Simulation summary

Crystal; Space group; Method; Result
Mg₂ZnNi; P4/mmm, No. 123; TPSS; "unit-cell volume 61.69 Å³; number of atoms in the cell 4"
YWN₃; P2₁/m, No. 11; SCAN+rVV10; "volume of the conventional unit cell 154.2 Å³; number of formula units Z 2; volume per atom 15.42 Å³"
Pt₃Cu₄; R3m, No. 160; MEAM (force field); "volume of the unit cell (hexagonal axes) 284.4 Å³; number of formula units Z 3"
AuPd₂NiSi₄; Pm, No. 6; MACE-MPA-0 (machine-learned potential); "unit cell volume 234.1 Å³; number of formula units Z 2"